niobium(110) on TiAl-terminated Ti3AlC(111)
functional: r2SCAN+rVV10
W_sep: 4.51 J/m²
W_adh (upper limit 2 × metal surface energy): 4.51 J/m²
angle of contact: 35 deg
film–substrate separation: 2.31 Å

C38H12F10N4 [#2]
functional: r2SCAN+rVV10
⟨q_Bader⟩(C): 0.29 e
⟨q_Bader⟩(H): 0.07 e
⟨q_Bader⟩(N): -1.29 e
⟨q_Bader⟩(F): -0.67 e

AlKMg2Te4 [#121]
functional: optPBE-vdW
ΔH_f: -0.83 eV atom⁻¹

GaPd3Mg3 [#166]
functional: DFT (r2SCAN)
remark: metallic, and in good metals electrons carry most of the heat
Pugh's ratio B/G: 3.23
compressional wave velocity: 4.61 km s⁻¹
transverse sound velocity: 2.16 km s⁻¹
v_m: 2.43 km s⁻¹
θ_Debye: 281 K
minimum lattice thermal conductivity κ_min: 0.75 W/(m K)

Ca4AsSe2Cl [#139]
functional: DFT (PBEsol)
remark: doubtful
static ε_r: 13.2

Ru5Pt [Amm2]
functional: DFT (r2SCAN)
mean atomic volume: 13.8 Å3/atom

Li2Sb [#190]
functional: DFT (r2SCAN)
DOS at E_F with SOC: 0.19 per eV per atom

ZnIrTiMg [#216]
functional: DFT (r2SCAN)
cell parameter a: 6.228 Å
ρ: 9.068 g/cc
mean distance to the closest neighbouring atom: 2.697 Å

TiAg4Te4 [#121]
functional: r2SCAN+rVV10
specific heat at constant volume at 298 K: 0.219 kJ/(kg K)

melt-quenched amorphous Ti–Ca–W (70 at.% Ti, 24 at.% Ca and 6 at.% W)
functional: DFT (r2SCAN)
remark: a learned potential made the glass; the alloy has partly unmixed
resistivity ρ at 300 K (Kubo-Greenwood): 214 uOhm cm

Sc2FeGe2 [C2/m]
functional: DFT (r2SCAN)
Sc-3d N(E_F) per eV per Sc atom: 0.51
Fe-3d N(E_F) per eV per Fe atom: 0.58
Ge-4s N(E_F) per eV per Ge atom: 0.008
Ge-4p N(E_F) per eV per Ge atom: 0.11

MnRu3 [Pmmn]
functional: r2SCAN + SOC
magnetic anisotropy constant K: 0.39 MJ/m³
E_MCA: 0.13 meV per magnetic atom

Al2CuY [#63]
functional: DFT (r2SCAN)
ρ: 4.736 g/cc
mean distance to the closest neighbouring atom: 2.600 Å
cell parameter a: 4.172 Å
unit cell dimension b: 10.21 Å
cell parameter along the c axis: 6.794 Å
average Cu-site bond length (9 nearest neighbors): 2.697 Å

CrCoSbO6 [#102], 300 K
functional: r2SCAN+U
κ_L: 21 W/(m K)
isotope-pure lattice thermal conductivity (LTC): 22 W/(m K)
lattice thermal conductivity at a grain size of 100 nm: 12 W/(m K)
phonon thermal diffusivity D_ph: 7.3 mm²/s
C_V per unit volume: 2.92 MJ/(m³ K)
heat-capacity-weighted mean anharmonic linewidth relative to frequency (%): 0.86

glassy HfSiLaOx (Hf:Si:La = 52:26:22)
functional: r2SCAN+rVV10
remark: a learned potential made the glass; this method failed its lab check; its conductivities tend to be low
κ_AF(100 K): 0.354 W/(m K)
κ_AF(150 K): 0.476 W/(m K)
κ_AF(200 K): 0.566 W/(m K)
κ_AF(250 K): 0.631 W/(m K)
κ_AF(400 K): 0.737 W/(m K)
κ_AF(500 K): 0.771 W/(m K)

Er2Ni2Pb [Cmmm]
functional: DFT (r2SCAN)
distance between nearest nickel atoms: 2.41 Å
Er–Ni nearest-neighbor distance: 2.81 Å
Ni–Pb nearest-neighbor distance: 2.82 Å